compound, space group, theory, free-carrier plasma frequency ω_p [eV]
strontium bismuth oxide (Sr₃Bi₂O), Cmcm, "r²SCAN+rVV10, from the optical spectrum", 4.34